{"formula": "Al1 In1 Se4 Zn1(1 0 0) slab", "sg": "#82", "xc": "DFT (r2SCAN)", "surface ionization potential (IP) [eV]": 6.10}
{"formula": "Mo2 Ni1 Rh1", "sg": "#47", "xc": "DFT (PBEsol)", "lowest zone-center optical phonon frequency (negative if imaginary) [cm⁻¹]": 128.2, "e-ph coupling constant": 0.472, "mean free path of electrons at room temperature [nm]": 6.330}
{"formula": "Al3 Co2 Nb3", "sg": "#189", "xc": "PBEsol+SOC", "magnetic moment [μB/atom]": 0.21}
{"formula": "Hf2CO2", "sg": "P21/m", "xc": "r2SCAN+rVV10", "magnetic moment [μB/atom]": 0.00}
{"formula": "Cl7 Te1 V3", "sg": "#156", "xc": "r2SCAN+U+rVV10", "mean atomic volume [A^3/atom]": 24.4}
{"formula": "amorphous silicon boron oxide (B/(Si+B) = 0.4)", "xc": "r2SCAN+rVV10", "remark": "a learned potential made the glass", "longitudinal sound velocity [km s⁻¹]": 4.97, "transverse speed of sound [km s⁻¹]": 2.92}
{"formula": "Hf1 Ni2 O4", "sg": "#63", "xc": "r2SCAN+U", "maximum local magnetic moment [μ_B]": 1.66, "magnetization [T]": 0.00, "magnetic energy difference ΔE = E_other − E_FM (lowest-energy other order) [meV per magnetic atom]": -66}
{"formula": "Ag3 Ba2 Ge1 In4", "sg": "#115", "xc": "DFT (r2SCAN)", "Im ε_inter at ħω = 3 eV": 9.8, "Im ε_inter at ħω = 5 eV": 5.2}
{"formula": "S3 Sc4 Te3", "sg": "#8", "xc": "PET-OMat-S+D3(BJ) (machine-learned potential)", "lowest zone-center optical phonon frequency (negative if imaginary) [cm⁻¹]": 47.83}
{"formula": "Fe1 La1 Mg1 Ni1 O6", "sg": "#7", "xc": "hybrid DFT (HSE06)", "theoretical minimum direct energy gap [eV]": 0.80}
{"formula": "Cs1 F3 Zn1", "sg": "#194", "xc": "HSE06, on the structure from r2SCAN, of the electrons alone, at long wavelengths", "Δn (HSE06)": 0.001, "refractive index from the HSE06 hybrid functional": 1.566}
{"formula": "Cu6 Nb1 Te8 V1", "sg": "#111", "case": "niobium on the copper site, Wyckoff position 2e at (0.5, 0, 0)", "xc": "r2SCAN+rVV10 with HSE06 band edges", "remark": "further charges may be stable", "unpaired electron number in the q = +1 state": 1, "unpaired electron number in the q = 0 state": 2, "unpaired electron number in the q = -1 state": 1}
{"formula": "Al1 In2 Lu1 S2 Se4", "sg": "#1", "xc": "MACE-MPA-0+D3(BJ) (machine-learned potential)", "VRH shear modulus G [GPa]": 24.11, "modulus of elasticity (Hill average) [GPa]": 64.49, "largest normal-mode wavenumber at the simulation cell's Brillouin-zone center [cm⁻¹]": 315.2, "energy of mixing ΔE_mix (reference states: In₂LuAlS₆ and In₂LuAlSe₆, both in space group R3) [meV atom⁻¹]": 5.098, "ν_H": 0.338, "longitudinal wave speed c_L in a polycrystal [km s⁻¹]": 4.093}
{"formula": "Ba1 La1 Se4 Sr2", "sg": "#10", "xc": "r2SCAN+rVV10", "mean atomic volume [A^3/atom]": 30.9}
{"formula": "Co2 Fe1 Ru1 Sc2 Zr2", "sg": "#107", "xc": "DFT (PBEsol)", "density of electronic states g(E) within roughly 0.4 eV on either side of the Fermi level [states/eV per atom]": 0.527, "VRH shear modulus G [GPa]": 67.64, "modulus of elasticity (Hill average) [GPa]": 177.0, "largest normal-mode wavenumber at the simulation cell's Brillouin-zone center [cm⁻¹]": 307.1, "energy of mixing ΔE_mix (reference states: ScZrRuCo and ScZrFeCo, both in space group P4mm) [meV atom⁻¹]": 6.065, "ν_H": 0.308}
{"formula": "Pt1 Si1 Sn2 Sr1", "sg": "#107", "xc": "DFT (r2SCAN)", "mean atomic volume [A^3/atom]": 23.4}
{"formula": "chalcopyrite CuGaS₂(1 0 2) slab", "xc": "DFT (r2SCAN)", "surface energy [J/m²]": 0.61}
{"formula": "Y(SeO3)F", "sg": "P21/m", "case": "holes", "xc": "r2SCAN+SOC", "S (900 K, doping 1e+18 cm⁻³) [μV/K]": 790, "S (900 K, doping 1e+19 cm⁻³) [μV/K]": 591, "S (900 K, doping 1e+20 cm⁻³) [μV/K]": 393, "S (900 K, doping 1e+21 cm⁻³) [μV/K]": 196}
{"formula": "Cu1 La2 Ni4 Sb3", "sg": "#115", "xc": "DFT (r2SCAN)", "E_form [eV atom⁻¹]": -0.66}
{"formula": "O1 Se1 Sr1 Zn1", "sg": "#62", "xc": "DFT (r2SCAN)", "K_0 [GPa]": 62}
{"formula": "c-BN (001)/ZrRu interface", "xc": "r2SCAN with HSE06 band edges", "remark": "this method failed its lab check", "n-type Schottky barrier [eV]": 3.23, "p-type Schottky barrier [eV]": 2.56}
{"formula": "Cd₂SeTe (110)/Zn interface", "xc": "r2SCAN with HSE06 band edges", "remark": "this method failed a lab check: a barrier's change between two contacts on one III–V crystal; this method failed a lab check: a barrier's change between two nitrides or other such compounds on Si or Ge", "n-type Schottky barrier [eV]": 0.0782, "p-type Schottky barrier [eV]": 1.02}
{"formula": "YRhSi", "sg": "P21/c", "xc": "DFT (r2SCAN)", "reflectivity for light of wavelength 450 nm [%]": 48, "reflectivity for light of wavelength 550 nm [%]": 47, "reflectivity for light of wavelength 633 nm [%]": 49, "reflectivity for light of wavelength 650 nm [%]": 49}
{"formula": "Ca5Ta4O15", "sg": "P-3m1", "case": "electrons", "xc": "HSE06+SOC", "peak relaxation-time-normalized power factor at room temperature [×10¹⁰ W/(m K² s)]": 8.3, "peak relaxation-time-normalized power factor at 600 K [×10¹⁰ W/(m K² s)]": 25, "peak relaxation-time-normalized power factor at 900 K [×10¹⁰ W/(m K² s)]": 40}
{"formula": "Ca1 Co2 O4", "sg": "#10", "xc": "hybrid DFT (HSE06)", "theoretical band-gap energy [eV]": 3.86}
{"formula": "MoWIr4Cd2", "sg": "P4/mmm", "xc": "PET-OMat-S (machine-learned potential)", "mean atomic volume [A^3/atom]": 16.1}
{"formula": "CeMg2H7", "sg": "P41212", "xc": "DFT (r2SCAN)", "E_form [eV atom⁻¹]": -0.41}
{"formula": "S1 Se3 V2", "sg": "#187", "xc": "r2SCAN+rVV10", "local magnetic moment on S [μ_B]": -0.08}
{"formula": "Zn4HgS2Te3", "sg": "Cm", "xc": "DFT (r2SCAN)", "mean atomic volume [A^3/atom]": 25.9}
{"formula": "Cu4Ge3SiO12", "sg": "Pmm2", "xc": "r2SCAN+U+rVV10", "E_form [eV atom⁻¹]": -1.62}
{"formula": "8H-SiC", "sg": "P63mc", "case": "at 7.5 GPa", "xc": "DFT (PBEsol)", "lowest zone-center optical phonon frequency (negative if imaginary) [cm⁻¹]": 109.9, "average lattice thermal conductivity at room temperature [W/m·K]": 416.8, "lattice contribution to the thermal conductivity normal to the c axis at room temperature [W/m·K]": 470.5, "c-axis component of the lattice thermal conductivity tensor at room temperature [W/m·K]": 309.5, "Tr(κ_L)/3 at room temperature with zero isotopic mass variance [W/m·K]": 479.1, "observed": "SiC (4H, P63mc) at ambient pressure: thermal conductivity = 345 W/(m K) (single crystal, along c, 300 K, semi-insulating); SiC (6H, P63mc) at ambient pressure: thermal conductivity = 490 W/(m K) (single crystal, in the basal plane, 300 K, high purity); SiC (phase not stated) at ambient pressure: thermal conductivity = 4.9 W/(cm K), or 490 W/(m K) (300 K)"}
{"formula": "Co1 Hf2 Si4 Ta1", "sg": "#25", "xc": "MACE-MPA-0 (machine-learned potential)", "remark": "without LO-TO splitting", "highest optical phonon frequency at Γ [cm⁻¹]": 390}